DFT results

C12H8Ag3N3O7 (P-1) by r²SCAN+rVV10 → number of electrons in occupied 2p states per N atom 3.0, occupied N 2p band centre relative to the VBM -6.11 eV, number of electrons in occupied 1s states per H atom 0.7, occupied H 1s band centre relative to the VBM -6.62 eV
ordered CaRh2Sn0.5Ge1.5 (P-4m2) by r2SCAN meta-GGA → number of electrons in occupied 4d states per Rh atom 8.5, normalized first moment of the occupied Rh 4d projected density of states about EF -2.78 eV, number of electrons in occupied 5s states per Sn atom 1.4, normalized first moment of the occupied Sn 5s projected density of states about EF -8.11 eV, number of electrons in occupied 5p states per Sn atom 2.7, normalized first moment of the occupied Sn 5p projected density of states about EF -3.67 eV
Rb3SrNp2O9 (rubidium strontium neptunium oxide) (P3m1) by r²SCAN+U → number of electrons in occupied 4p states per Rb atom 5.9, occupied Rb 4p band centre relative to the VBM -8.92 eV, number of electrons in occupied 6d states per Np atom 1.7, occupied Np 6d band centre relative to the VBM -2.91 eV, number of electrons in occupied 5f states per Np atom 3.5, occupied Np 5f band centre relative to the VBM -1.62 eV
Ti-Mo-Ni compound Ti4MoNi3 (Pmmm) by r2SCAN meta-GGA → number of electrons in occupied 3d states per Ti atom 2.9, normalized first moment of the occupied Ti 3d projected density of states about EF -2.09 eV, number of electrons in occupied 4d states per Mo atom 5.7, normalized first moment of the occupied Mo 4d projected density of states about EF -1.98 eV, number of electrons in occupied 3d states per Ni atom 8.8, normalized first moment of the occupied Ni 3d projected density of states about EF -2.56 eV
C16H18Cu4I4N6 (P-1) by r²SCAN+rVV10 → number of electrons in occupied 1s states per H atom 0.6, occupied H 1s band centre relative to the VBM -6.41 eV, number of electrons in occupied 5p states per I atom 5.5, occupied I 5p band centre relative to the VBM -2.27 eV
BaHfZnAs3 (barium hafnium zinc arsenide) (P21/m) by r²SCAN+rVV10 → number of electrons in occupied 5p states per Ba atom 6.0, normalized first moment of the occupied Ba 5p projected density of states about EF -13.05 eV, number of electrons in occupied 5d states per Hf atom 2.9, number of electrons in occupied 3d states per Zn atom 10, normalized first moment of the occupied Zn 3d projected density of states about EF -7.02 eV, number of electrons in occupied 4s states per As atom 1.7
La3Al2Ge4 (lanthanum aluminum germanide) (C2/m) by r2SCAN meta-GGA → number of electrons in occupied 4s states per Ge atom 1.3, normalized first moment of the occupied Ge 4s projected density of states about EF -8.93 eV, number of electrons in occupied 4p states per Ge atom 2.8, normalized first moment of the occupied Ge 4p projected density of states about EF -3.04 eV
La2TiPt4Ge3 (lanthanum titanium platinum germanide) (P-4m2) by r2SCAN meta-GGA → number of electrons in occupied 5d states per Pt atom 8.9, normalized first moment of the occupied Pt 5d projected density of states about EF -3.94 eV, number of electrons in occupied 4s states per Ge atom 1.4, normalized first moment of the occupied Ge 4s projected density of states about EF -9.32 eV, number of electrons in occupied 4p states per Ge atom 2.9, normalized first moment of the occupied Ge 4p projected density of states about EF -3.72 eV
Ni-Ir compound NiIr3 (P-6m2) by r2SCAN meta-GGA → number of electrons in occupied 3d states per Ni atom 8.7, normalized first moment of the occupied Ni 3d projected density of states about EF -2.21 eV, number of electrons in occupied 5d states per Ir atom 7.9, normalized first moment of the occupied Ir 5d projected density of states about EF -4.03 eV
WO2F (C2/c) by r²SCAN+U → number of electrons in occupied 5d states per W atom 3.2, occupied W 5d band centre relative to the VBM -4.99 eV, number of electrons in occupied 2p states per O atom 4.9, occupied O 2p band centre relative to the VBM -4.17 eV, number of electrons in occupied 2p states per F atom 5.6, occupied F 2p band centre relative to the VBM -6.70 eV
Ni3Zn2Ge (P-3m1) by r2SCAN meta-GGA → number of electrons in occupied 4p states per Ge atom 3.5, normalized first moment of the occupied Ge 4p projected density of states about EF -4.76 eV
BaNiRuP2 (barium nickel ruthenium phosphide) (I-4m2) by r2SCAN meta-GGA → number of electrons in occupied 3p states per P atom 3.9, normalized first moment of the occupied P 3p projected density of states about EF -4.38 eV